Q: What does r²SCAN+rVV10 give for CsLiSnS2 [C2/m]?
A: The unit cell volume (Z = 4) is 557.4 Å³ and the volume per atom is 27.87 Å³.

Task: estimate the r²SCAN+rVV10 result for Ag₂SiSe₃ [Cmc2₁].
Answer: volume of the conventional unit cell (24 atoms) 580.1 Å³ and volume per atom 24.17 Å³